Calculated properties

When rhombohedral MgSc<sub>2</sub>SnO<sub>6</sub> [R-3] is calculated with r²SCAN, the unit-cell volume (hexagonal axes, Z = 3) is 358.8 Å³.

When tetragonal SrIrSi [P4/nmm] is calculated with PBEsol, the unit cell volume (Z = 2) is 138.6 Å³.